DFT results

## nickel(II) oxide [Fm-3m, No. 225]
r2SCAN+U results
total spin moment per formula unit: 0.00 μB

## B2O3 [P-6]
r2SCANh results
total spin moment per formula unit: 0.00 μB

## LaOBr [R-3m]
r2SCAN+rVV10 results
total spin moment per formula unit: 0.00 μB

## AlFe6Ge [P-6m2, No. 187]
r²SCAN results
total spin moment per formula unit: 15.05 μB

## BiPtPd2 [Pmma, No. 51]
r2SCAN+rVV10 results
total spin moment per formula unit: 0.00 μB

## ZrPb3O5 [P2_1/m, No. 11]
r2SCAN+rVV10 results
total spin moment per formula unit: 0.00 μB

## K2AgTaSe4 [Fddd]
r2SCAN+rVV10 results
total spin moment per formula unit: 0.00 μB

## Mg3O2S [Cmcm]
r2SCAN+rVV10 results
total spin moment per formula unit: 0.00 μB

## MgCo [Pm-3m, No. 221]
LDA results
remark: another spin order may be lower
total spin moment per formula unit: 0.55 μB

## CdAg2SiS4 [Pna2_1, No. 33]
r²SCAN results
total spin moment per formula unit: 0.00 μB

## CrWO4 [P-421m]
r2SCAN+U results
total spin moment per formula unit: 4.00 μB

## Ag2Sr3As3 [C2/c, No. 15]
r²SCAN results
total spin moment per formula unit: 0.00 μB

## Sr3Ag3Cd2 [Cmcm]
r²SCAN results
total spin moment per formula unit: 0.00 μB

## L21 SnVNi2
r2SCAN+rVV10 results
remark: in its own antiferromagnetic order
total spin moment per formula unit: 0.00 μB

## Ni4MoP [Cmcm, No. 63]
r²SCAN results
total spin moment per formula unit: 0.00 μB

## inverse Heusler Mn2FeAl [F-43m]
GGA-PBEsol results
remark: doubtful; another spin order may be lower
total spin moment per formula unit: 1.02 μB

## Mn8Nb3Sc [Cm, No. 8]
r²SCAN results
total spin moment per formula unit: 0.00 μB

## VZrGe2 [P4/mmm, No. 123]
r²SCAN results
remark: another spin order may be lower
total spin moment per formula unit: 1.25 μB

## TiLaSbS6 [P2_1/m, No. 11]
r2SCAN+rVV10 results
total spin moment per formula unit: 0.00 μB

## Na2TlNb3O9 [P3c1]
r2SCAN+rVV10 results
total spin moment per formula unit: 0.00 μB

## Fe11Mn4Mo2C5 [C2/m, No. 12]
GGA-PBE results
remark: another spin order may be lower
total spin moment per formula unit: 24.22 μB

## AgHg2AlSe4 [I-42m]
r2SCAN+rVV10 results
total spin moment per formula unit: 0.00 μB

## Zn2CdMgTe4 [I-42m, No. 121]
r²SCAN results
total spin moment per formula unit: 0.00 μB

## ZnMnSr2O2Se2 [Cm, No. 8]
r2SCANh results
total spin moment per formula unit: 0.00 μB